Simulation summary

intermetallic Ba2MgRh4Sn3 (space group P-4m2, no. 115); r²SCAN; bare intraband plasma frequency ħω_p 3.44 eV; smallest eigenvalue of the unscreened plasma frequency tensor 3.18 eV; lowest plasmon energy ħω_pl 11.53 eV; −Re(ε)/Im(ε) at a wavelength of 633 nm 0.07; solar absorptance α_s (opaque) 42 %; daylight transmittance of a 10 nm film 27 %
BaB2S4 (space group Cc), at 600 K; r²SCAN; lattice thermal conductivity along the a axis 0.72 W m⁻¹ K⁻¹; b-direction phonon thermal conductivity k_ph 0.50 W m⁻¹ K⁻¹; κ_L along c 1.4 W m⁻¹ K⁻¹
marcasite FeS2 (space group Pnnm, no. 58), pressurized to 4 GPa; B1WC; computed band gap 2.2 eV
rubidium sodium manganese bromide RbNa2MnBr6 (space group P1, no. 1); r2SCAN+U+rVV10; ΔE_f -1.4 eV per atom
strontium platinum copper silicide SrPt2CuSi2, (10-10)-oriented slab, ~11 Å thick, indexed on the ordered crystal's axes, outermost Pt replaced by Ni; HSE (remark: doubtful); electronic density of states near the Fermi level (within about 0.2 eV) 0.264 states/eV per atom
Co2ClF3 (space group P42/m, no. 84); r2SCAN+U+rVV10; V/N 13 Å^3/atom
calcium magnesium oxide CaMg3O4 (space group Pmmm, no. 47); r²SCAN; minimum Mg–O interatomic distance 2.08 angstrom; minimum Ca–O interatomic distance 2.21 angstrom
Ge3O4 (space group P42/mbc, no. 135), v_O, on the 8g position, fractional coordinates 0.33, 0.83, 0.25; DD-RSH-CAM (remark: further charges may be stable); (2+/1+) defect level above the top of the valence band 1.13 eV; (2+/1+) defect level below the bottom of the conduction band 2.74 eV; (1+/0) defect level above the top of the valence band 1.83 eV; (1+/0) defect level below the bottom of the conduction band 2.04 eV; (0/1-) defect level above the top of the valence band 2.62 eV; (0/1-) defect level below the bottom of the conduction band 1.25 eV
BaSiN2 (space group Cmce, no. 64), K_Ba; r2SCAN with HSE06 band edges (remark: further charges may be stable); number of unpaired electrons in the 0 charge state 1; number of unpaired electrons in the -1 charge state 0.00
lanthanum platinum indium boride La2Pt6InB (space group R-3m, no. 166); r²SCAN; principal EFG component V_zz at the In site -14.2 ×10²¹ V/m²; In quadrupolar asymmetry parameter η_Q 0.00; absolute value of eQV_zz/h at the indium nucleus 265 MHz; highest ν_NQR(In) 44.2 MHz
intermetallic ScTa4Mn5 (space group P4/mmm, no. 123); r²SCAN; real part of the dielectric constant at a wavelength of 633 nm 7.0; imaginary relative permittivity (2nk) at 633 nm 28
calcium yttrium palladium arsenide CaYPd2As2 (space group P-3m1, no. 164); r²SCAN; V/N 21 Å^3/atom
Hf8SnTe7Se32 (space group C2/m); vdW-DF-cx; density ρ 6.63 g/cm^3; formation energy ΔE_cp relative to the most competing phases 49 meV per atom
(001)-oriented rutile PdO2 surface, PdO2 termination above PdO2; r²SCAN; vacuum work function 5.8 eV
CsInF4·2H2O (space group C2/c, no. 15); r²SCAN; elastic constant C46 2.4 GPa
ordered In0.5Al0.5Se (space group C2/c, no. 15); r2SCAN+rVV10; hole effective mass at 12° from the a* axis 0.37 m₀; hole effective mass along [010] 0.38 m₀; hole band mass in a direction inclined at 12° to [001] 0.68 m₀
C2CuN2Se2 (space group C2/m); r2SCAN+D3(BJ); mean distance between the copper site and the 4 closest atoms 2.454 angstrom
zircon-structured HfSiO4 (100)–Rh (001) interface; r2SCAN+rVV10 (remark: this method failed a lab check: a work of adhesion's change between two substrates); W_sep 1.24 J m⁻²; work of adhesion (capped at twice the metal surface energy) 1.24 J m⁻²; contact angle 127 deg
Cs3RbNa2BiAs (space group P3m1, no. 156); MACE-MPA-0 (machine-learned potential); ΔE_f -0.3 eV per atom
intermetallic NbZnAl2 (space group I-4m2, no. 119); r²SCAN; mean imaginary dielectric constant ε₂ due to interband transitions at wavelengths of 800 to 2500 nm 17
intermetallic Gd2Cu2Cd (space group P4/mbm, no. 127); r²SCAN; shear modulus G 26.9 GPa; Young's modulus (Y) 71.6 GPa; Poisson's ratio (μ) 0.33; density ρ 8.56 g/cm^3; modulus of hydrostatic compression 70.3 GPa; elastic anisotropy (universal index) 0.98
InGa4P2As3 (space group R3m), at 4 GPa; GGA-PBEsol; lowest q = 0 optical phonon frequency ν_opt (minus sign if imaginary) 38.92 cm⁻¹
In2Ga2N3As (space group Cm, no. 8); GGA-PBEsol; electronic density of states near the Fermi level (within about 0.4 eV) 0.123 states/eV per atom; shear modulus (VRH average) 44.12 GPa; aggregate Young's modulus Y (VRH) 116.5 GPa; Poisson's ratio (Hill) 0.321; H_V (empirical estimate) 6.662 GPa; speed of sound (longitudinal, polycrystalline) 5.130 km s⁻¹
intermetallic Ta2Co3Ni3 (space group Pmmm, no. 47); r²SCAN; ε_2 at 3 eV excluding the intraband (Drude) term 31; ε_2 at 5 eV excluding the intraband (Drude) term 8.0